[MACE-MPA-0 (machine-learned potential)] GaAl4As5 [No. 44]: unit cell volume = 468.9 Å³, number of formula units Z = 2
[LDA] SrLi4P2 [No. 166]: unit cell volume (hexagonal axes) = 353.9 Å³, number of formula units Z = 3
[PBEsol] cubic lead titanium oxide [No. 221]: conventional cell volume = 60.30 Å³, number of atoms in the cell = 5
[PET-OMat-S (machine-learned potential)] NbPd2Al [No. 123]: unit cell volume = 61.70 Å³, number of atoms in the cell = 4
[BLYP] CsGdZnTe3 [No. 63]: conventional cell volume (24 atoms) = 997.7 Å³
[r²SCAN] Sc2Cu3 [No. 63]: unit cell volume (20 atoms) = 327.4 Å³
[PET-OMat-S (machine-learned potential)] ZrTi2Ni3Si3 [P3m1]: conventional cell volume (Z = 1) = 135.7 Å³, volume per atom = 15.08 Å³
[SevenNet-l3i5 (machine-learned potential)] La4ScSbSe2 [No. 10] (remark: doubtful: it relaxed to a cell whose proportions differ from the given one's by over 8%): unit cell volume (Z = 1) = 258.3 Å³
[r2SCAN+rVV10] Nb5TlPb2Te2 [P4/mmm]: unit-cell volume = 235.8 Å³, number of formula units Z = 1, volume per atom = 23.58 Å³
[PBE] Sr2HfNbO6 [No. 123]: cell volume (Z = 1) = 138.2 Å³, volume per atom = 13.82 Å³
[PET-MAD-S 1.6 (machine-learned potential)] LiCuInS3 [Imm2]: unit cell volume = 225.7 Å³, number of formula units Z = 2
[PBE] PtNiSi [No. 194]: volume of the unit cell = 77.43 Å³, number of atoms in the cell = 6
[r²SCAN] ZnBeAlPN4 [No. 82]: conventional cell volume = 149.4 Å³, number of atoms in the cell = 16
[PET-OMat-S (machine-learned potential)] MgCoO3 [No. 148]: unit cell volume (hexagonal axes, Z = 6) = 288.6 Å³
[r²SCAN] CaMg5AlGa [C2/c]: cell volume (Z = 4) = 750.3 Å³
[r²SCAN] HgPb4Se4Te [No. 107]: volume of the unit cell (20 atoms) = 595.5 Å³